r2SCAN+rVV10 with HSE06 band edges predicts that cubic LuPd (111) on hexagonal K3As (0001) (remark: this method failed a lab check: a barrier's change between two metals on one substrate) has a barrier height Φ_Bn of -0.71 eV and a barrier height Φ_Bp of 1.44 eV.
r2SCAN+rVV10, against HSE06's band edges predicts that Ni incorporated on the In sublattice (Ni_{In}) in beta-InSe has an acceptor transition level relative to the valence band maximum of 0.58 eV, a deepest defect energy level (above the VBM or below the CBM, whichever is closer) of 0.58 eV, a peak emission energy E_em of the defect of 0.24 eV and a classical barrier for nonradiative carrier capture of 0.04 eV.
r²SCAN predicts that the (001) surface of ZrZnAlGe in I-4m2, no. 119 has a surface energy per unit area of 1.3 J/m^2.
RPA+ on HSE06's orbitals gives migration of the Ca interstitial in SnO2 (rutile, charge state +2) (remark: this method missed its lab check) a [0 0 1] migration barrier of 0.26 eV.